r2SCAN meta-GGA gives ordered Mg0.5Zn0.5S [#156] an isochoric heat capacity (50 K) of 10.2 J/(mol K), an isochoric heat capacity (100 K) of 23.6 J/(mol K), an isochoric heat capacity (200 K) of 39.0 J/(mol K), an isochoric heat capacity (298 K) of 44.2 J/(mol K), an isochoric heat capacity (600 K) of 48.4 J/(mol K) and an isochoric heat capacity (1000 K) of 49.4 J/(mol K).
PBEsol+DMFT gives ordered Zr0.75Ti0.25As [#156] (under an applied pressure of 7.5 GPa) an electronic heat capacity coefficient γ of 1.676 mJ/(mol K²).
DFT (PBEsol) gives zinc blende magnesium telluride (MgTe) a mean linear thermal expansion coefficient at 300 K of 3.801 10⁻⁶/K, a mean Grüneisen parameter at 300 K of 0.357, a heat capacity at constant pressure at 300 K of 47.02 J/(mol K) and an entropy at 298.15 K of 77.62 J/(mol K). As measured, MgTe (phase not stated) has a standard entropy of 74.5 J/(mol K) (298 K).
r2SCAN meta-GGA gives Y3Co3Si7 [#38] an energy above hull of 10 meV/atom, a cohesive energy of 5.25 eV/atom, a states at Fermi level of 0.43 per eV per atom, an unenhanced Sommerfeld coefficient of 13.3 mJ/(mol K²) and a density of 5.16 g/cm³.
ab initio molecular dynamics (r²SCAN, at a learned potential's melting point) gives Th3Pd2Ge4 [#12] a heat of fusion by ab initio dynamics of 268.2 kJ/mol, a change of volume on melting of 5.8 %, a volume of the crystal at the calculated melting point, by ab initio dynamics of 23.50 Å³ per atom, a density of the melt at the calculated melting point, by ab initio dynamics of 8.90 g/cm³, a mean diffusion coefficient of the melt's atoms at the calculated melting point, by ab initio dynamics of 1.6 10⁻⁵ cm²/s and a density of states at the Fermi level of the melt at the calculated melting point, by ab initio dynamics of 0.61 per eV and atom.
PBEsol+DMFT gives Ti8Rh [I4/mmm] an electronic heat capacity coefficient γ of 44.424 mJ/(mol K²).
r²SCAN+rVV10 predicts that Ba2IrAgN [#123] has an energy above hull of 0.0 meV/atom, a cohesive energy of 4.57 eV/atom, a states at Fermi level of 0.37 per eV per atom, an unenhanced Sommerfeld coefficient of 4.35 mJ/(mol K²), a density of 7.84 g/cm³ and a formation energy with spin-orbit coupling of -0.559 eV/atom.
r²SCAN+U predicts that MgFeGaO4 [#74] has a vibrational entropy (50 K) of 3.5 J/(mol K), a vibrational entropy (100 K) of 18.9 J/(mol K), a vibrational entropy (200 K) of 66.5 J/(mol K), a vibrational entropy (298 K) of 112.7 J/(mol K), a vibrational entropy (600 K) of 216.3 J/(mol K) and a vibrational entropy (1000 K) of 301.0 J/(mol K).
PBEsol+DMFT predicts that BaRh2GeP [#107] has an electronic heat capacity coefficient γ of 5.260 mJ/(mol K²).
PBEsol+DMFT gives a (100) film of WMoCr (about 9 Å thick (on the ordered crystal's own axes)) an electronic heat capacity coefficient γ of 9.129 mJ/(mol K²).
PBEsol+DMFT predicts that La2Co3Ir [#166] has an electronic heat capacity coefficient γ of 27.120 mJ/(mol K²).
r²SCAN+rVV10 gives amorphous Si78Zr22 oxynitride with 76% N (remark: a learned potential made the glass) a vibrational entropy at 300 K of 1.48 k_B per atom and a zero-point energy of 101 meV/atom.